Simulation summary

| Crystal | Symmetry | Method | Result |
|---|---|---|---|
| BaCdO₂ | P3₁21 | r2SCAN+D3(BJ) | cell volume 232.4 Å³; number of atoms in the cell 12; volume per atom 19.37 Å³ |
| Pd15Te4 | I-43d | r²SCAN | conventional cell volume 1261 Å³; number of atoms in the cell 76 |
| InAlPAs | Pmm2 | PBE | unit-cell volume 99.33 Å³; number of formula units Z 1 |
| Ag2H2P2O7 | Fddd | r²SCAN | unit cell volume 2392 Å³; number of formula units Z 16 |